DFT results

With r2SCAN+rVV10, we obtain for SnZnSe2 (space group Pmmn) a median optical excitation energy of 2.728 eV.
Calculations on NaCaSb (space group F-43m) with HSE06+BSE yield a median optical excitation energy of 3.545 eV.
Calculations on YLuCd<sub>2</sub>P<sub>2</sub>O<sub>2</sub> (space group P2/m) (same cell size and shape as YLuZn<sub>2</sub>P<sub>2</sub>O<sub>2</sub>) with DFT-PBEsol yield a median optical excitation energy of 4.615 eV.
Calculations on BaPbTi<sub>2</sub>O<sub>6</sub> (space group P4mm) (superlattice, 2/2 stacking) with DFT-PBEsol yield a median optical excitation energy of 5.758 eV.
Calculations on Sr<sub>8</sub>SnPbO<sub>12</sub> (space group R-3) ([11-20] axis strained uniaxially by -2%) with DFT-PBEsol yield a median optical excitation energy of 7.956 eV, a total energy per atom referenced to zero strain of 1.993 meV atom⁻¹ and a longitudinal stress in uniaxial tension (+) or compression (−) of -2.113 GPa.